crystal  space group  case  method  result
tetragonal SnO(001) on top of orthorhombic SnS(100)  -  -  r²SCAN+rVV10  work of separation 0.32 J/m²; shortest distance across 3.78 Å; interface dipole 0.03 eV
Sn2SeS  Pmn21  electrons  HSE06+SOC  Seebeck coefficient at 900 K (doping 1e+18 per cm³) -555 μV/K; Seebeck coefficient at 900 K (doping 1e+19 per cm³) -374 μV/K; Seebeck coefficient at 900 K (doping 1e+20 per cm³) -211 μV/K; Seebeck coefficient at 900 K (doping 1e+21 per cm³) -104 μV/K
C11H15N3O4S  P-1, No. 2  -  r²SCAN+rVV10  mean electron mass 8.60 electron masses
Mn2AgAl  P4/mmm  -  r²SCAN  density 6.59 g/cm³; energy above competing phases 76 meV/atom; cohesive energy 3.33 eV/atom; states at Fermi level 0.46 per eV per atom